Simulation summary

formula & space group & theory & result \\
\hline
CsCl-type IrZr & - & DFT (PBE) & cell volume V 36.12 Å³; number of atoms in the cell 2 \\
monoclinic ZnS2O4 & C2/c & r²SCAN+rVV10 & unit cell volume 359.2 Å³; number of formula units Z 4; volume per atom 12.83 Å³ \\